Calculated properties

[revPBE] cubic aluminum arsenide: elastic constant C33 = 101 GPa, elastic constant C44 = 50.6 GPa, elastic constant C66 = 50.6 GPa; vs expt.: C44 = 57.2 GPa (zinc blende, 300 K)